First-principles data

SevenNet-0 (machine-learned potential) gives CdHg3Zn4S8 in P3m1 a B_0 of 57 GPa.
r2SCAN+rVV10 predicts that TaBF8 in #121 has a total magnetic moment per atom of 0.00 Bohr magnetons per atom.
r2SCAN+rVV10 shifted to the HSE06 gap predicts that SnSb3As in #9 has a static refractive index n(0) of 4.60, an electronic dielectric constant of 21.2, an index of refraction at 589 nm of 5.38, a double refraction at long wavelengths of 0.573, a birefringence at 589 nm of 0.965 and a threshold energy for direct absorption of 1 per micrometer of 0.88 eV.
r2SCAN+U predicts that MoPtO4 in #85 has a total magnetic moment per atom of 0.00 Bohr magnetons per atom.
r2SCAN meta-GGA gives AlPd4Y2Ge3 in #115 an average QTAIM atomic volume of Y of 15.9 Å^3, an average QTAIM atomic volume of Pd of 21.9 Å^3, an average QTAIM atomic volume of Al of 8.5 Å^3 and an average QTAIM atomic volume of Ge of 17.9 Å^3.
r2SCAN meta-GGA predicts that Sc6PtN4 in #139 has a lowest principal value of ρ_e-ph at 300 K from the r2SCAN functional of 18.95 uOhm cm, a maximum-to-minimum directional resistivity ratio from the r²SCAN functional of 12.10, a r2SCAN electron-phonon resistivity at 77 K in the Ziman approximation of 4.29 uOhm cm, a temperature coefficient of the phonon-limited resistivity at 300 K in r2SCAN of 0.393 % per K, a Drude relaxation time at 300 K of 12.5 fs and a r2SCAN plasma frequency of 3.79 eV.
r2SCAN meta-GGA gives Al5Co4Nb in #123 a logarithmic volume derivative of the magnetic moment of 3.80 and a bulk modulus of 171 GPa.
r2SCAN meta-GGA predicts that GaBaKF6 in #149 has an absolute value of eQV_zz/h at the barium nucleus of 0.621 MHz, a highest-frequency Ba NQR line of 0.310 MHz, a Ga-site V_zz of 0.007 ×10²¹ V/m², an EFG asymmetry parameter η at the Ga site of 0.00, an absolute value of eQV_zz/h at the gallium nucleus of 0.030 MHz and a highest-frequency Ga NQR line of 0.015 MHz.
r2SCAN meta-GGA predicts that the 151Eu Mössbauer spectrum of Sr2EuUO6 in P21/c has a Eu isomer shift relative to EuF3 of -2.7 mm/s.
r2SCAN+rVV10 with HSE06 band edges predicts that a Si vacancy in HgCu2SiTe2Se2 in #5 (in the growth that favours it most) has a formation energy at the VBM for charge state +2 of 1.85 eV, a formation energy at the VBM for charge state +1 of 2.37 eV, a formation energy at the VBM for charge state 0 of 1.84 eV and a formation energy at the VBM for charge state -4 of 5.00 eV.
r2SCAN meta-GGA predicts that Pd2B in Pnnm has a phonon-limited resistivity along the most conductive direction at 300 K of 7.78 uOhm cm.
r2SCAN with HSE06 band edges predicts that a Ca vacancy in dolomite (CaMgC2O6) has a zero-phonon line (ZPL) for electron capture at q = -1 of 4.45 eV, a Franck–Condon shift for electron capture at charge -1 of 1.41 eV, a mean phonon energy ħω for electron capture at q = -1 of 102 meV, a S (Huang–Rhys, lower bound) for e⁻ capture at q = -1 of 13.9, a classical electron capture barrier ΔE_b (initial charge -1) of 1.63 eV and an emission peak energy for radiative electron capture in charge state -1 of 3.03 eV.